[the study of a defect in DD-RSH-CAM (with r²SCAN's lattice and size correction)] chalcopyrite AgAlSe2 (space group I-42d), Se vacancy (V_Se): defect acceptor level above the VBM (DD-RSH-CAM) = 2.45 eV, deepest defect level from the nearest band edge (DD-RSH-CAM) = 1.24 eV, anion vacancy donor level below the conduction band minimum (DD-RSH-CAM) = 1.73 eV